Calculated properties

When Ga$_{0.8125}$Al$_{0.1875}$P/AlP$_{0.4375}$As$_{0.5625}$ (substrate: GaAs$_{0.375}$P$_{0.625}$(001)) is calculated with HSE06 with spin–orbit coupling, the CBM of AlP0.4375As0.5625 relative to Ga0.8125Al0.1875P is -0.282 eV, the VBM of Ga0.8125Al0.1875P relative to AlP0.4375As0.5625 is 0.166 eV, the calculated band gap of Ga0.8125Al0.1875P is 2.058 eV and the calculated band gap of AlP0.4375As0.5625 is 1.942 eV.
We ran HSE06 with spin–orbit coupling on Al0.75Ga0.25As/Al0.625Ga0.375As0.5625P0.4375 on AlAs0.6875P0.3125(001) and found that its CBM of Al$_{0.625}$Ga$_{0.375}$As$_{0.5625}$P$_{0.4375}$ relative to Al$_{0.75}$Ga$_{0.25}$As is -0.065 eV, its VBM of Al$_{0.75}$Ga$_{0.25}$As relative to Al$_{0.625}$Ga$_{0.375}$As$_{0.5625}$P$_{0.4375}$ is 0.155 eV, its calculated band gap of Al$_{0.75}$Ga$_{0.25}$As is 1.882 eV and its calculated band gap of Al$_{0.625}$Ga$_{0.375}$As$_{0.5625}$P$_{0.4375}$ is 1.971 eV.
When Ga$_{0.1875}$Al$_{0.8125}$P/Ga$_{0.9375}$Al$_{0.0625}$P (substrate: Al$_{0.625}$Ga$_{0.375}$P(001)) is calculated with HSE06 with spin–orbit coupling, the CBM of Ga0.9375Al0.0625P relative to Ga0.1875Al0.8125P is 0.415 eV, the VBM of Ga0.1875Al0.8125P relative to Ga0.9375Al0.0625P is -0.464 eV, the calculated band gap of Ga0.1875Al0.8125P is 2.239 eV and the calculated band gap of Ga0.9375Al0.0625P is 2.191 eV.
When K$_{0.5}$Na$_{0.5}$Ta$_{0.5}$Sb$_{0.5}$O$_3$/LaY$_{0.5}$Al$_{0.5}$O$_3$ (substrate: K$_{0.5}$Na$_{0.5}$Ta$_{0.5}$Sb$_{0.5}$O$_3$(001)) is calculated with a dielectric-dependent hybrid with spin–orbit coupling (remark: this method failed a lab check: barrier for electrons), the CBM of LaY0.5Al0.5O3 relative to K0.5Na0.5Ta0.5Sb0.5O3 is 1.875 eV.
We ran HSE06 with spin–orbit coupling on AlSb$_{0.125}$As$_{0.875}$/GaSb$_{0.375}$As$_{0.625}$ (substrate: AlP$_{0.625}$Sb$_{0.375}$(001)) and found that its CBM of GaSb0.375As0.625 relative to AlSb0.125As0.875 is -0.0944 eV, its VBM of AlSb0.125As0.875 relative to GaSb0.375As0.625 is -0.828 eV, its calculated band gap of AlSb0.125As0.875 is 1.74 eV and its calculated band gap of GaSb0.375As0.625 is 0.819 eV.
When Hg0.6875Cd0.3125S/Zn0.5625Cd0.4375Se on Hg0.25Cd0.75S(001) is calculated with HSE06 with spin–orbit coupling, the CBM of Zn$_{0.5625}$Cd$_{0.4375}$Se relative to Hg$_{0.6875}$Cd$_{0.3125}$S is 1.030 eV, the VBM of Hg$_{0.6875}$Cd$_{0.3125}$S relative to Zn$_{0.5625}$Cd$_{0.4375}$Se is -0.057 eV, the calculated band gap of Hg$_{0.6875}$Cd$_{0.3125}$S is 0.811 eV and the calculated band gap of Zn$_{0.5625}$Cd$_{0.4375}$Se is 1.784 eV.
We ran HSE06 with spin–orbit coupling on In0.8125Al0.1875As0.8125Sb0.1875/GaAs0.0625Sb0.9375 on InAs(110) and found that its CBM of GaAs$_{0.0625}$Sb$_{0.9375}$ relative to In$_{0.8125}$Al$_{0.1875}$As$_{0.8125}$Sb$_{0.1875}$ is 0.574 eV, its VBM of In$_{0.8125}$Al$_{0.1875}$As$_{0.8125}$Sb$_{0.1875}$ relative to GaAs$_{0.0625}$Sb$_{0.9375}$ is -0.504 eV, its calculated band gap of In$_{0.8125}$Al$_{0.1875}$As$_{0.8125}$Sb$_{0.1875}$ is 0.474 eV and its calculated band gap of GaAs$_{0.0625}$Sb$_{0.9375}$ is 0.544 eV.
We ran HSE06 with spin–orbit coupling on InP/In$_{0.75}$Ga$_{0.25}$As$_{0.5}$P$_{0.5}$ (substrate: InP(001)) and found that its CBM of In$_{0.75}$Ga$_{0.25}$As$_{0.5}$P$_{0.5}$ relative to InP is -0.183 eV, its VBM of InP relative to In$_{0.75}$Ga$_{0.25}$As$_{0.5}$P$_{0.5}$ is -0.241 eV, its calculated band gap of InP is 1.38 eV and its calculated band gap of In$_{0.75}$Ga$_{0.25}$As$_{0.5}$P$_{0.5}$ is 0.960 eV.
We ran HSE06 with spin–orbit coupling on InAs/InAs0.125P0.875 on InAs(001) and found that its CBM of InAs$_{0.125}$P$_{0.875}$ relative to InAs is 0.403 eV, its VBM of InAs relative to InAs$_{0.125}$P$_{0.875}$ is 0.199 eV, its calculated band gap of InAs is 0.300 eV and its calculated band gap of InAs$_{0.125}$P$_{0.875}$ is 0.902 eV.